Simulation summary

Task: estimate the r2SCAN+U result for CsFeSbF6 in P1.
Answer: effective mass of electrons 4.40 mₑ

Task: estimate the r2SCAN+rVV10 with HSE06 band edges result for NbN (10-11) (P-6m2) deposited on BaMg2P2 (0001) (P-3m1) (remark: this method failed a lab check: a barrier's change between two metals on one substrate).
Answer: ΦBn 0.0811 eV and ΦBp 1.68 eV

Task: estimate the r²SCAN result for NaSbTe2 in R-3m.
Answer: volume 31.7 Å^3/atom

Q: What does r2SCAN with HSE06 band edges give for the 3C-SiC (100)–Be4B interface (remark: this method failed its lab check)?
A: The ΦBn is 0.21 eV and the ΦBp is 2.01 eV.

Q: What does SevenNet-0 (machine-learned potential) give for MoPt3 in Pm-3m (+1.5% biaxial strain in (001), no Poisson relaxation)?
A: The E(ε) − E(0) is 10.77 meV per atom and the ⟨σ∥⟩ (tension positive) is 6.969 GPa.

Q: What does r²SCAN give for Ca4TlPb3 in P4/mmm?
A: The CIELAB lightness L* is 85, the CIELAB a* (+ red, − green) is 2, the yellowness (b*) is 28 and the C* is 28.

Task: estimate the r2SCAN+rVV10 result for C10H8N2O8Se2V2 in P-1.
Answer: volume 11.0 Å^3/atom

Q: What does r2SCAN and r2SCAN+rVV10 give for Rb2CuCl3 in Pnma?
A: The static dielectric constant is 5.3.

Q: What does r2SCAN, from the elastic constants give for 2H-CuAlO2?
A: The compressional wave speed in the polycrystal is 7.72 km/s, the S-wave velocity VS of the polycrystalline aggregate is 4.15 km/s and the ΘD (elastic) is 622 K.

Q: What does r2SCAN+rVV10 give for K2ZrSb2Se6 in C2/m?
A: The energy relative to the most stable decomposition products is -2 meV per atom.

Task: estimate the r²SCAN result for In2Ti2O7 in Fd-3m.
Answer: volumetric mass density 5.91 g cm⁻³, energy relative to the most stable decomposition products 111 meV per atom and cohesion energy 5.62 eV/atom

Q: What does Boltzmann equation in r2SCAN+rVV10 give for Zn2Sn2SbP3 in C2?
A: The fraction of the phonon thermal conductivity carried by interband tunneling at 300 K (r2SCAN BTE) is 0.32 %, the κph anisotropy ratio (max/min, 300 K, r2SCAN-BTE) is 1.15, the minimum over directions of the lattice thermal conductivity κl at 300 K from r2SCAN Boltzmann transport is 17.46 W m-1 K-1, the average relative linewidth ⟨Γ/ω⟩ at 300 K from the r2SCAN phonon Boltzmann equation is 0.52 % and the average lattice thermal conductivity at 300 K (r2SCAN+rVV10) is 18.4 W m-1 K-1.

Task: estimate the HSE06 result for the Ag interstitial in ZnInGaO4 in R3m.
Answer: zero-phonon line (ZPL) for electron capture at q = +2 2.42 eV, relaxation energy for electron capture in charge state +2 0.98 eV, average phonon energy ⟨ħω⟩ for electron trapping at a defect of charge +2 59 meV, lower bound on the HR factor for electron capture at charge +2 16.6, classical activation energy for non-radiative electron capture by a centre of charge +2 0.52 eV and emission maximum assuming radiative electron capture by a center of charge +2 1.44 eV

Q: What does r²SCAN give for Pt2MnGa in Fm-3m?
A: The volumetric mass density is 14.42 g cm⁻³, the mean nearest-neighbour distance is 2.680 angstrom, the unit cell dimension a is 6.189 angstrom and the average Pt-site bond length (8 nearest neighbors) is 2.680 angstrom.
In the lab, Pt2MnGa (Fm-3m) shows a = 6.16 Å (L21, 298 K).

Task: estimate the r2SCAN+rVV10 shifted to the HSE06 gap result for C6H10N2Na2O10S2Zn in P21/c.
Answer: n∞ 1.59, high-frequency dielectric constant 2.52, n at 589 nm 1.60, birefringence Δn at long wavelengths 0.082, refractive-index anisotropy at 589 nm 0.087 and Abbe coefficient 66

Task: estimate the PET-OMat-S (machine-learned potential) result for Hf2TaNbC4 in I4/mmm.
Answer: Voigt–Reuss–Hill shear modulus 186.6 GPa, VRH Young's modulus 453.0 GPa, elastic stiffness coefficient c11 565.1 GPa, elastic stiffness coefficient c12 113.0 GPa, elastic stiffness coefficient c13 111.3 GPa and elastic stiffness coefficient c33 573.8 GPa